DFT results

| Compound | Symmetry | System | Functional | Remark | Result |
|---|---|---|---|---|---|
| triclinic Al2 Mn1 S1 Se3 | P1 | - | r2SCAN meta-GGA | - | E above hull 3 meV per atom; cohesive energy of the solid 4.06 eV/atom; density 3.69 g/cm3 |
| orthorhombic Ir1 La4 Sn8 | Pmm2 | - | r2SCAN meta-GGA | - | density of states at the Fermi level with spin-orbit coupling 0.49 per eV per atom |
| orthorhombic In2 P3 S3 Tl3 | Pmm2 | - | PBEsol+D3(BJ) | doubtful: it includes the strain energy of another functional's geometry | ΔE_mix vs. Pmm2 In5P3S3 and Pmm2 Tl5P3S3 8.942 meV per atom |
| tetragonal Al3 Fe1 Ni12 | P4/mmm | - | r2SCAN meta-GGA | - | spontaneous magnetization 0.54 T; Fermi-level spin polarization -55 % |
| tetragonal C8H16HgMnN12S8 | I-4 | - | r²SCAN+rVV10 | - | spin splitting between the valence band edges 0.45 eV; energy of the other spin channel's band edge above the conduction band minimum 0.01 eV |
| monoclinic La5 N6 Ta1 | C2/m | - | r2SCAN meta-GGA | - | 46 component of the elastic stiffness tensor in Voigt notation -0.4 GPa |
| monoclinic ZrO2 | P21/c | Ca-for-Zr substitution next to a Ca-for-Zr substitution | HSE06 hybrid DFT | the host may rearrange around Ca_Zr–Ca_Zr(+1); a lower state of Ca_Zr–Ca_Zr(+1) may be missing; the host may rearrange around Ca_Zr(0) | pairing energy for Fermi level at the host's own trapped hole's level (> 0 is attractive) 0.62 eV |
| RbAlSe2O8 | P-3m1 | at 16 GPa | DFT (PBEsol) | - | average electron effective mass 0.53 m0 |